Simulation summary

Compound, Symmetry, Functional, Result
V14MoIr, P4/mmm, r²SCAN, volume of the conventional unit cell (Z = 1) 214.1 Å³
Ba3NiO4, R-3c, PET-OMat-S (machine-learned potential), "volume of the conventional unit cell (hexagonal axes, 48 atoms) 922.2 Å³"
MnGeSbO6, Pmn21, r²SCAN+U, volume of the conventional unit cell 192.6 Å³; number of atoms in the cell 18
YbBeF4, I41/a, r²SCAN, volume of the conventional unit cell (Z = 4) 269.5 Å³; volume per atom 11.23 Å³
V2W3O14, Pmmn, r²SCAN+U, volume of the conventional unit cell 505.8 Å³; number of formula units Z 2
MgHgS2, R3m, DFT-LDA, volume of the conventional unit cell (hexagonal axes) 279.8 Å³; number of formula units Z 3
TlMgScCl6, P312, PET-OMat-S (machine-learned potential), volume of the conventional unit cell (9 atoms) 268.5 Å³
Sc27(CN)N26, I4mm, r²SCAN, volume of the conventional unit cell (110 atoms) 1252 Å³
PdNiSi2, Pmc21, GGA-PBE, volume of the conventional unit cell (8 atoms) 109.0 Å³
Cd3HgS2Se2, R3m, GGA-PBEsol, volume of the conventional unit cell (hexagonal axes) 640.8 Å³; number of formula units Z 3; volume per atom 26.70 Å³
W31Ga, Fm-3m, r²SCAN, volume of the conventional unit cell (Z = 4) 2030 Å³
AgTi4SnC2, P-6m2, mBEEF, volume of the conventional unit cell 114.5 Å³; number of atoms in the cell 8